Compound	Space group	Method	Result
Ba2Po3	P-1, #2	r2SCAN+rVV10	⟨q_Bader⟩(Ba) 1.38 e; ⟨q_Bader⟩(Po) -0.92 e
Ni9Zn2Sn	P4/mmm, #123	r2SCAN meta-GGA	⟨q_Bader⟩(Ni) -0.14 e; ⟨q_Bader⟩(Zn) 0.32 e; ⟨q_Bader⟩(Sn) 0.59 e
Mg4IrZn2	R-3m, #166	r2SCAN meta-GGA	⟨q_Bader⟩(Mg) 1.52 e; ⟨q_Bader⟩(Ir) -2.87 e; ⟨q_Bader⟩(Zn) -1.60 e
YZrSbO6	P-31c, #163	r2SCAN meta-GGA	⟨q_Bader⟩(Y) 2.35 e; ⟨q_Bader⟩(Zr) 2.68 e; ⟨q_Bader⟩(Sb) 3.06 e; ⟨q_Bader⟩(O) -1.35 e